First-principles data

With DFT (r2SCAN), we obtain for Ir3AgZn2Al2 (P4/mmm) a magnetic moment of 0.00 μB per formula unit.
With HSE06+D3, we obtain for beta-digallium triselenide a magnetic moment of 0.00 μB per formula unit.
With DFT (r2SCAN), we obtain for cubic Laves phase cerium dialuminide a magnetic moment of 1.09 μB per formula unit.
Calculations on NdNi4Sn (Cmmm) with DFT (r2SCAN) (remark: another spin order may be lower) yield a magnetic moment of 3.02 μB per formula unit.
Calculations on Ag3TaTe4 (I-42m) with DFT (r2SCAN) yield a magnetic moment of 0.00 μB per formula unit.
With DFT (LDA), we obtain for TiFe2Cd (P4/mmm) (remark: doubtful; another spin order may be lower) a magnetic moment of 2.61 μB per formula unit.
With DFT (r2SCAN), we obtain for ScZr3Co2 (Pmc21) a magnetic moment of 0.00 μB per formula unit.
With DFT (r2SCAN), we obtain for La5Cu6 (Cmmm) (remark: the magnetic order is undecided) a magnetic moment of 1.04 μB per formula unit.
With DFT (PBEsol), we obtain for PtCo2CuAl4 (I4/mmm) (remark: another spin order may be lower) a magnetic moment of 1.21 μB per formula unit.
Calculations on Li2MnSnO4 (P4122) with r2SCAN+U yield a magnetic moment of 0.00 μB per formula unit.
Calculations on Ba2HfReN5 (Imma) with DFT (r2SCAN) (remark: the magnetic order is undecided) yield a magnetic moment of 0.00 μB per formula unit.
With DFT (r2SCAN), we obtain for strontium chlorite (Ccce) a magnetic moment of 0.00 μB per formula unit.
With DFT (r2SCAN), we obtain for FeNi14As (P4/mmm) a magnetic moment of 12.07 μB per formula unit.
With DFT (r2SCAN), we obtain for K2HgF6 (Fm-3m) a magnetic moment of 0.00 μB per formula unit.
Calculations on Y3PN5 (I4/mcm) with DFT (r2SCAN) yield a magnetic moment of 0.76 μB per formula unit.
With DFT (r2SCAN), we obtain for FeCoGe2 (R-3m) (remark: the magnetic order is undecided) a magnetic moment of 3.98 μB per formula unit.